First-principles data

At the rigid-ion Morse (force field) level, ilmenite magnesium titanate (+1% (11-20) biaxial strain) shows a strain energy E<sub>s</sub> of 1.980 meV per atom and a mean biaxial stress (tension positive) of 2.959 GPa.
According to MEAM (force field), CoCu<sub>5</sub> (space group #123) (uniaxially strained by +1.5% along [001]) has a strain energy E<sub>s</sub> of 0.745 meV per atom and a σ<sub>uniaxial</sub> (tensile > 0) of 1.368 GPa.